Calculated properties

- Sr3Ru on amorphous ZrO2: r²SCAN (remark: a learned potential made the glass) work function of the parted electrode 2.611 eV